DFT results

Crystal	Symmetry	System	Theory	Remark	Result
La₂TeO₆	P2₁/c	-	r²SCAN	-	formation energy relative to the convex hull 41 meV per atom; crystal binding energy relative to isolated atoms 5.72 eV/atom; calculated density 6.01 g/cc; formation enthalpy with spin-orbit coupling -2.693 eV/atom
Ta₂W₂S₇Se	P3m1	-	r2SCAN+D3(BJ)	-	calculated density 7.515 g/cc; mean nearest-neighbor separation 2.445 Å; unit-cell parameter a 3.261 Å; lattice parameter c 24.79 Å; ⟨dNN⟩ (W site, 6-fold coordination) 2.449 Å
ScHS	P-6m2	-	r²SCAN	-	volume per atom 12 Å³/atom
Ga₂Al₂P₃Sb	Amm2	-	HSE06	-	theoretical smallest direct gap 0.917 eV
BaCa2Te3	P-3m1	holes	HSE06+SOC	-	absolute Seebeck coefficient S(T = 600 K) at doping level N = 1e+18 cm⁻³ 533 μV/K; absolute Seebeck coefficient S(T = 600 K) at doping level N = 1e+19 cm⁻³ 339 μV/K; absolute Seebeck coefficient S(T = 600 K) at doping level N = 1e+20 cm⁻³ 163 μV/K
Ca₃AlN₃	P2₁/c	(100) slab, Ca-terminated, with Ca and N beneath, from the bulk band edges	r²SCAN	-	surface electron affinity -0.7 eV
NiIr₂Te₄	Fd-3m	193Ir Mössbauer spectrum	r²SCAN	-	chemical isomer shift of Ir relative to iridium metal -0.29 mm/s
Mg(0001) on an anti-rutile-type Ti₂N(110) substrate	-	-	r2SCAN+rVV10	-	work of separation W_sep 2.20 J/m2; metal–substrate work of adhesion Wa (not exceeding 2σ_metal) 1.33 J/m2; angle of contact 0 degrees; interfacial spacing d 1.83 Å
RbC₄N₅	P2₁/c	holes	HSE06+SOC	The holes are so heavy that they may hop rather than move in bands, which the calculation assumes	peak thermoelectric power factor per relaxation time at 300 K 2.0 ×10¹⁰ W/(m K² s); peak thermoelectric power factor per relaxation time at 600 K 1.7 ×10¹⁰ W/(m K² s); peak thermoelectric power factor per relaxation time at 900 K 1.4 ×10¹⁰ W/(m K² s)
NbCo3Al2	P4/mmm	-	r²SCAN	-	formation energy from the elements -0.4 eV/atom
YPt₂B₂C	I4/mmm	-	r²SCAN	-	unscreened Drude plasma energy 5.24 eV; lowest principal unscreened plasma frequency 5.08 eV; lowest plasmon excitation energy 18.40 eV; solar-weighted absorptance of an optically thick sample 51 %; luminous transmittance of a 10 nm thick film 38 %; hyperbolic spectral bandwidth Δ(ħω) 0.00 eV
CuPt₂Se₄	Fd-3m	-	r²SCAN	-	density of states at the Fermi energy including spin-orbit interaction 0.59 per eV per atom
Zr₂Rh₆B	Fm-3m	-	r2SCAN, Reuss's bound at 300 K	-	bulk modulus in the Reuss approximation at T = 300 K from the r2SCAN meta-GGA 228.1 GPa
Eu₃Gd(PO₄)₄	Cm	-	r²SCAN	-	electric field gradient Vzz at Gd -8.59 ×10²¹ V/m²; η of the EFG at Gd 0.02; magnitude of e²qQ/h at the Gd site 264 MHz; highest ν_NQR(Gd) 132 MHz
CaCuAuSi2	I-4m2	(101) surface, ending in Cu over Si	r²SCAN	-	work function Φ 4.9 eV
melilite-type Ba₂ZnGe₂OS₆	-	electrons	r2SCAN+SOC	-	peak thermoelectric power factor per relaxation time at 300 K 2.9 ×10¹⁰ W/(m K² s); peak thermoelectric power factor per relaxation time at 600 K 9.9 ×10¹⁰ W/(m K² s); peak thermoelectric power factor per relaxation time at 900 K 18 ×10¹⁰ W/(m K² s)